First-principles data

According to r2SCAN meta-GGA, Y2NiSi (space group P21/m) has an avg. Bader charge (Y) of 1.58 e, an avg. Bader charge (Ni) of -1.48 e and an avg. Bader charge (Si) of -1.68 e.
At the r2SCAN meta-GGA level, La₂Rh₄Ga₃Ge (space group P4̄m2) shows a 5d-projected local density of states at the Fermi level per eV per lanthanum atom of 0.62, a 4f-projected local density of states at the Fermi level per eV per lanthanum atom of 0.090, a 4d-projected local density of states at the Fermi level per eV per rhodium atom of 0.45, a 4s-projected local density of states at the Fermi level per eV per gallium atom of 0.044, a 4p-projected local density of states at the Fermi level per eV per gallium atom of 0.36 and a 4s-projected local density of states at the Fermi level per eV per germanium atom of 0.034.